| Formula | Space group | Functional | Remark | Bulk over shear modulus | Longitudinal sound speed [km/s] | Transverse sound speed [km/s] | Mean sound speed [km/s] | Debye temperature [K] | Minimum lattice thermal conductivity [W/(m K)] |
|---|---|---|---|---|---|---|---|---|---|
| Al4FeSc2Ge2 | I4/mmm, no. 139 | DFT (r2SCAN) | metallic, and in good metals electrons carry most of the heat | 1.60 | 6.48 | 3.78 | 4.19 | 486 | 1.2 |
| Ag4Pd5 | I4/mmm, no. 139 | DFT (r2SCAN) | metallic, and in good metals electrons carry most of the heat | 3.10 | 4.29 | 2.04 | 2.29 | 271 | 0.74 |
| H2SO4 | C2/c, no. 15 | r²SCAN+rVV10 | - | 1.54 | 4.00 | 2.36 | 2.62 | 357 | 1.0 |
| CrV12 | R-3m, no. 166 | DFT (r2SCAN) | metallic, and in good metals electrons carry most of the heat | 2.94 | 6.09 | 2.94 | 3.31 | 412 | 1.2 |